Simulation summary

1. CaFe5As3 (P2_1/m, #11): r2SCAN+DMFT at 600 K with a fixed double counting magnetic ions' share of the states at the poorer edge of the gap by DMFT, taken as 0 if there is no gap or a wide band sets it 0.00 %
2. Sc2TiNi4Si4 (Immm, #71): r2SCAN meta-GGA states at the Fermi level per eV per atom of its element (Sc 3d) 0.52, states at the Fermi level per eV per atom of its element (Ti 3d) 1.20, states at the Fermi level per eV per atom of its element (Ni 3d) 0.59, states at the Fermi level per eV per atom of its element (Si 3p) 0.30